Compound; Space group; Method; Calculated smallest valence-to-conduction band separation at the same k-point [eV]
F4 Ni1 Zn1; P-1, no. 2; HSE06 hybrid DFT; 5.45